1. Lu2Zr2O7 (space group No. 12): r2SCAN meta-GGA average vibrational frequency of the lutetium atoms 134 1/cm, average vibrational frequency of the zirconium atoms 251 1/cm, average vibrational frequency of the oxygen atoms 410 1/cm